Calculated properties

The (101) face of orthorhombic ZrMnGe (Pnma) (ZrGe-terminated, with Zr beneath) was studied in r²SCAN, where its moment within spheres of topmost atoms (Mn) equals 3.75 μB.
Within r²SCAN, the (310) face of cubic NiCoCr4S8 (F-43m) (terminated by a half layer of S, with Cr (out of NiCoCr2), a half layer of S, a half layer of Cr2S4, a half layer of S, NiCoCr (out of NiCoCr2), a half layer of S and Cr2S4 beneath) is found to have a moment within spheres of topmost atoms (Cr) of 2.31 μB, a moment within spheres of topmost atoms (Ni) of 0.91 μB and a moment within spheres of topmost atoms (Co) of 2.36 μB.